{"formula": "MnPu2N2Te2", "sg": "C2/m", "xc": "DFT-r2SCAN", "size of the spin moment per manganese atom with spin-orbit interaction included [μ_B]": 3.53, "size of the spin moment per plutonium atom with spin-orbit interaction included [μ_B]": 3.73, "size of the spin moment per nitrogen atom with spin-orbit interaction included [μ_B]": 0.17, "total spin moment M_spin with spin–orbit coupling (SOC) [μB per formula unit]": 12.70}
{"formula": "NbMnNiIr", "sg": "Pmmm", "xc": "DFT-r2SCAN", "size of the spin moment per niobium atom with spin-orbit interaction included [μ_B]": 0.48, "size of the spin moment per manganese atom with spin-orbit interaction included [μ_B]": 3.23, "total spin moment M_spin with spin–orbit coupling (SOC) [μB per formula unit]": 2.80}
{"formula": "YFeTeO6", "sg": "P-31c", "xc": "r2SCAN+U", "size of the spin moment per iron atom with spin-orbit interaction included [μ_B]": 4.02}
{"formula": "Fe2RuPt8", "sg": "C2/m", "xc": "DFT-r2SCAN", "size of the spin moment per iron atom with spin-orbit interaction included [μ_B]": 3.45, "size of the spin moment per ruthenium atom with spin-orbit interaction included [μ_B]": 1.74, "size of the spin moment per platinum atom with spin-orbit interaction included [μ_B]": 0.34, "total spin moment M_spin with spin–orbit coupling (SOC) [μB per formula unit]": 11.11}